Simulation summary

At the r²SCAN level, Mn₂Sr₂O₄Te (space group Pnma, #62) shows an electron effective mass of 2.50 electron masses.
At the r²SCAN level, Cu2ZnGaS4 (space group I-42m) shows a unscreened plasma energy of free electrons of 2.72 eV, a least unscreened plasma energy over polarisations of 2.48 eV, a lowest plasmon of 1.45 eV, a width of clear window above plasmon of 0.47 eV, a sunlight absorbed by an opaque piece of 70 % and a daylight through a 10 nm film of 91 %.
At the PET-OMat-S (machine-learned potential) level, Al₆GaInCo₈ (space group Fmmm, #69) shows a volume of 12.1 Å³ per atom.
At the r²SCAN level, SnPt₄Sr₂Si₃ (space group P4̄m2, #115) shows an interband ε2 (3 eV) of 5.7 and an interband ε2 (5 eV) of 5.9.
According to r²SCAN, a neutral germanium vacancy in Ti₆GeSi₂ (space group P31m, #157) (54-atom cell) has a density of states within about 0.4 eV of the Fermi level of 0.684 states/eV per atom.
According to r²SCAN+rVV10, a-SiNH (atomic ratio Si:N:H = 65:16:19, ρ = 2.004 g/cm³) (remark: a learned potential made the glass) has a pressure of -2.3 GPa.
According to r²SCAN, the (111) facet of ReYbSr₂O₆ (space group Fm3̄m, #225) (top layer half a plane of Yb, then SrO₃) has an outer atoms move out from slab middle (Yb) of -0.20 Å.
According to r²SCAN with HSE06 band edges, Pb vacancy in Pb6B10O21 (space group P-1) (site 2i at 0.34 0.14 0.7, in the growth that favours it most) (remark: further charges may be stable) has a formation energy with Fermi level in mid gap of 0.93 eV.
At the r²SCAN level, Pt₃Pd₅V₄ (space group C2, #5) shows a density of states within about 0.4 eV of the Fermi level of 0.758 states/eV per atom.
According to HSE06 with spin–orbit coupling, the AlGaSb (6.25% Al)–AlPSb (68.75% Sb) heterointerface on a (001) GaAs₀.₃₁₂₅Sb₀.₆₈₇₅ substrate has an electron barrier from the first layer into the second of -0.106 eV, a hole barrier from the first layer into the second of 0.700 eV, a computed first layer's gap of 0.740 eV and a computed second layer's gap of 1.334 eV.
According to r²SCAN, LaSnGe (space group Cmcm) has an electrons per atom (filled shells, La 5d) of 2.1, a band centre from the Fermi level (filled shells, La 5d) of -1.93 eV, an electrons per atom (filled shells, La 4f) of 0.1, a band centre from the Fermi level (filled shells, La 4f) of -1.35 eV, an electrons per atom (filled shells, Sn 5s) of 1.4 and a band centre from the Fermi level (filled shells, Sn 5s) of -6.85 eV.
According to r²SCAN, the (100) facet of CuTb₂KS₄ (space group Cmcm, #63) (top layer CuTb2KS4, then CuTb2KS4, from the bulk band edges) (remark: 4f levels left out) has a surface electron affinity of 3.33 eV.
At the r²SCAN+rVV10 level, C₁₂H₂₄N₂O₂ (space group P2₁/c, #14) shows a field gradient Vzz (O) of 15.5 ×10²¹ V/m², a field gradient's asymmetry (O) of 0.91, a quadrupole coupling size (O) of 9.57 MHz, a highest NQR line (O) of 2.57 MHz, a field gradient Vzz (N) of -8.75 ×10²¹ V/m² and a field gradient's asymmetry (N) of 0.28.
According to r²SCAN+rVV10, Na₂N₂H₁₈B₁₂ (space group P3̄m1, #164) has a bulk modulus of 17 GPa.
At the r²SCAN+D3(BJ) level, ZnCu₂Cl₄ (space group P4̄2m, #111) shows a computed smallest direct gap of 1.743 eV.
At the MACE-MPA-0 (machine-learned potential) level, Ta₃HfSiC₂ (space group Cmcm, #63) shows a lowest optical phonon at the zone centre (negative if imaginary) of -51.65 cm⁻¹.